r²SCAN predicts that ZnIrHf2 (P2_1/m) has an imaginary part of the dielectric constant due to interband transitions at 0.5 eV of 42, an imaginary part of the dielectric constant due to interband transitions at 0.75 eV of 39, an imaginary part of the dielectric constant due to interband transitions at 1 eV of 32, an imaginary part of the dielectric constant due to interband transitions at 1.25 eV of 31, an imaginary part of the dielectric constant due to interband transitions at 1.5 eV of 25 and an imaginary part of the dielectric constant due to interband transitions at 2 eV of 20.
r2SCAN, from the Fermi surface gives A15 IrMo3 a direction-averaged plasma frequency of 4.46 eV.
r²SCAN gives Ir3Ge2 (Cmcm) a calculated band-gap energy of 0.0 eV.
r²SCAN predicts that BaZnOS (Cmcm) (at 300 K) has a median MFP of heat-carrying phonons of 26 nm, a thermal-conductivity-weighted median phonon group velocity of 2.4 km/s and a median relaxation time τ of the heat carriers of 10 ps.
r2SCAN+rVV10+SOC gives CsSrBr3 (cesium strontium bromide) (Pnma) a formation energy of -2.5 eV atom⁻¹.
r2SCAN+rVV10 with HSE06 band edges gives P63/mmc WS2(0001) on Fd-3m Si(110), fit 3 a VBO (WS2 relative to Si) of 0.100 eV and a CBO (WS2 relative to Si) of 0.488 eV.
r²SCAN gives Zn2Hf2Sc (Cmcm) a Fermi-level density of states of 0.56 per eV per atom.
r2SCAN shifted to the HSE06 gap+SOC gives BiY3K4O8 (R-3m) a photon energy at which the direct absorption coefficient reaches 1 μm⁻¹ of 3.85 eV, a calculated onset energy in excess of the band gap E_g of 0.28 eV, a photon energy at which the direct absorption coefficient reaches 10 μm⁻¹ of 3.85 eV, an α_dir(589 nm) of 0.00 per μm and a theoretical maximum power conversion efficiency of a 0.5 μm thick solar cell from direct absorption of 0.2 %.
r2SCAN+rVV10 predicts that Ge5Te4Se (C2/m) has a stiffness matrix element C46 of -21.0 GPa.
r²SCAN gives NbHf4N5 (I4/m) a magnitude of the Nb quadrupole coupling constant of 2.10 MHz and a Nb NQR frequency ν_NQR (highest line) of 0.350 MHz.
GGA-PBEsol predicts that KCsCAs2 (Cm) (1/1 superlattice) has an average high-frequency dielectric constant of 4.480 and a n_∞ (orientational average) of 2.116.
r2SCAN+rVV10 predicts that Sr5P2O2 (P4/mmm) has a formation energy of -2.0 eV atom⁻¹.
r²SCAN gives Cu2CdSiTeS3 (Cm) a Cd rms displacement ⟨u²⟩^(1/2) per Cartesian component at 0 K of 4.6 pm, a Cd rms displacement ⟨u²⟩^(1/2) per Cartesian component at 300 K of 12.7 pm, a Te rms displacement ⟨u²⟩^(1/2) per Cartesian component at 0 K of 3.8 pm and a Te rms displacement ⟨u²⟩^(1/2) per Cartesian component at 300 K of 10.0 pm.
r2SCAN shifted to the HSE06 gap gives NbZnLaBaO6 (P1) a photon energy at which the direct absorption coefficient reaches 1 μm⁻¹ of 4.92 eV, a calculated onset energy in excess of the band gap E_g of 0.07 eV, a photon energy at which the direct absorption coefficient reaches 10 μm⁻¹ of 5.25 eV, an α_dir(589 nm) of 0.00 per μm and a theoretical maximum power conversion efficiency of a 0.5 μm thick solar cell from direct absorption of 0.0 %.
r²SCAN gives ZrLaSbO6 (P312) a stiffness matrix element C11 of 256 GPa, a stiffness matrix element C12 of 129 GPa, a stiffness matrix element C13 of 94.1 GPa, a stiffness matrix element C33 of 150 GPa, a stiffness matrix element C44 of 57.1 GPa and a stiffness matrix element C15 of 19.0 GPa.
r²SCAN predicts that the (100) surface of Mo8SnZr3O32 (C2) has a surface energy σ of 0.6 J m⁻².